compound	space group	case	functional	50% thermal conductivity accumulation frequency at 100 nm grain size [cm⁻¹]	90% thermal conductivity accumulation frequency at 100 nm grain size [cm⁻¹]
Zn2GaCr3Se8	R-3m, no. 166	temperature: 600 K	DFT-r2SCAN	54	137
SrHgO2	R-3m	at 600 K	DFT-r2SCAN	50	141
perovskite CuSeO3	Pnma	at 300 K	DFT-r2SCAN	71	195
Ba2La3Si3O12F	P63/m	at 300 K	DFT-r2SCAN	49	162